First-principles data

Calculations on Cm2Se2S (Cmcm, #63) with r2SCAN+rVV10 yield an effective density of valence states at 300 K of 5.1e+18 per cm³, a distance to the next valence band of its spin of 0.39 eV and a distance to the valence top of the other spin of 0.43 eV.
Calculations on CoU2F10·8H2O (P21/c, #14) with r2SCAN+U+rVV10 yield an effective density of valence states at 300 K of 3.7e+21 per cm³, a distance to the next valence band of its spin of 0.00 eV and a distance to the valence top of the other spin of 0.00 eV.
Calculations on CsZnNpTe3 (Cmcm, #63) with r2SCAN+rVV10 yield an effective density of valence states at 300 K of 3.6e+19 per cm³, a distance to the next valence band of its spin of 0.00 eV and a distance to the valence top of the other spin of 1.04 eV.
Calculations on Cs2ReO2F4 (C2/m) with DFT-r2SCAN yield an effective density of valence states at 300 K of 2e+21 per cm³, a distance to the next valence band of its spin of 1.57 eV and a distance to the valence top of the other spin of 1.65 eV.
Calculations on C2H12CuN8O8 (C2/c, #15) with r2SCAN+rVV10 yield an effective density of valence states at 300 K of 5.5e+20 per cm³, a distance to the next valence band of its spin of 0.00 eV and a distance to the valence top of the other spin of 0.63 eV.
With r2SCAN+U+rVV10, we obtain for Sr2CrBr6 (P21/c, #14) an effective density of valence states at 300 K of 3.3e+20 per cm³, a distance to the next valence band of its spin of 0.00 eV and a distance to the valence top of the other spin of 1.73 eV.
Calculations on Cs3Ta2Ni3S8 (C2, #5) with r2SCAN+rVV10 yield an effective density of valence states at 300 K of 2.9e+20 per cm³, a distance to the next valence band of its spin of 0.22 eV and a distance to the valence top of the other spin of 0.43 eV.
Calculations on C16H24N2NiO10S2 (P-1, #2) with r2SCAN+rVV10 yield an effective density of valence states at 300 K of 3.6e+20 per cm³, a distance to the next valence band of its spin of 0.07 eV and a distance to the valence top of the other spin of 0.00 eV.
Calculations on AgGaCr4Se8 (F-43m) with DFT-r2SCAN yield an effective density of valence states at 300 K of 2.1e+20 per cm³, a distance to the next valence band of its spin of 0.00 eV and a distance to the valence top of the other spin of 0.01 eV.
Calculations on Li4PdIrO6 (C2, #5) with DFT-r2SCAN yield an effective density of valence states at 300 K of 3.2e+20 per cm³, a distance to the next valence band of its spin of 0.08 eV and a distance to the valence top of the other spin of 0.22 eV.
With DFT-r2SCAN, we obtain for PbNp(PO4)2 (R-3, #148) an effective density of valence states at 300 K of 1.6e+21 per cm³, a distance to the next valence band of its spin of 0.00 eV and a distance to the valence top of the other spin of 1.22 eV.
With r2SCAN+U+rVV10, we obtain for RbTl2TiCl6 (P-1, #2) an effective density of valence states at 300 K of 1.6e+20 per cm³, a distance to the next valence band of its spin of 1.47 eV and a distance to the valence top of the other spin of 1.46 eV.
Calculations on MgCoO3 (Pnma) with r2SCAN+U yield an effective density of valence states at 300 K of 1.4e+20 per cm³, a distance to the next valence band of its spin of 0.00 eV and a distance to the valence top of the other spin of 0.28 eV.
Calculations on chalcanthite (CuSO4·5H2O) with r2SCAN+rVV10 yield an effective density of valence states at 300 K of 9.6e+20 per cm³, a distance to the next valence band of its spin of 0.24 eV and a distance to the valence top of the other spin of 0.54 eV.
Calculations on LiMnSc4S8 (Cm, #8) with DFT-r2SCAN yield an effective density of valence states at 300 K of 2.9e+19 per cm³, a distance to the next valence band of its spin of 0.60 eV and a distance to the valence top of the other spin of 0.73 eV.
With r2SCAN+rVV10, we obtain for CmI2Br (C2/m, #12) an effective density of valence states at 300 K of 4.7e+19 per cm³ and a distance to the next valence band of its spin of 0.25 eV.
With r2SCAN+U+rVV10, we obtain for Rb3LiCr2Br9 (P-3m1, #164) an effective density of valence states at 300 K of 9.7e+19 per cm³, a distance to the next valence band of its spin of 1.01 eV and a distance to the valence top of the other spin of 1.10 eV.
Calculations on TlReF6 (C2/m, #12) with DFT-r2SCAN yield an effective density of valence states at 300 K of 5e+20 per cm³, a distance to the next valence band of its spin of 0.03 eV and a distance to the valence top of the other spin of 2.15 eV.
With DFT-r2SCAN, we obtain for Ba2VS3F2 (Pnma, #62) an effective density of valence states at 300 K of 1.5e+21 per cm³, a distance to the next valence band of its spin of 0.00 eV and a distance to the valence top of the other spin of 1.19 eV.
With r2SCAN+rVV10, we obtain for Rb3La2NpTe6 (C2/m, #12) an effective density of valence states at 300 K of 2.2e+19 per cm³, a distance to the next valence band of its spin of 0.18 eV and a distance to the valence top of the other spin of 0.67 eV.